Computed values

r2SCAN+rVV10 gives Cu2MnV3S8 (R3m) a magnetic moment of 8.01 μB/formula unit.
r2SCAN+rVV10 gives rhombohedral MgRb$_4$Cl$_6$ (R$\bar{3}$c) a M$_{tot}$ per f.u. of 0.00 μ_B.
DFT (LDA) predicts that orthorhombic Au$_5$Ti (Cmmm) has a net moment of 0.00 μB/formula unit.
DFT-HSE06 gives triclinic NiPd$_4$Mn (P$\bar{1}$) (remark: another spin order may be lower) a net magnetisation of 1.05 μB per formula unit.